DFT results

InScSe3 (Cmc2_1) / r²SCAN+rVV10 shifted to the HSE06 gap / theoretical absorption edge offset above Eg: 0.64 eV / direct absorption onset at α = 10 μm⁻¹: 2.57 eV / 589 nm absorption coefficient due to k-conserving transitions: 3.9 per μm / ideal PCE at 0.5 μm absorber thickness (direct transitions only): 15.0 %